Calculated properties

| formula | space group | system | theory | work function [eV] |
|---|---|---|---|---|
| CoBe | Pm-3m | (110) surface | DFT-r2SCAN | 4.91 |